Simulation summary

formula & space group & functional & result \\
\hline
C$_{13}$H$_6$F$_5$N & #2 & r2SCAN+rVV10 & E above hull 375 meV atom⁻¹; energy of cohesion 5.29 eV/atom; density ρ 1.79 g/cc \\
VFeF6 & R-3 & MS-B86bl & net spin moment 0.38 μB per atom \\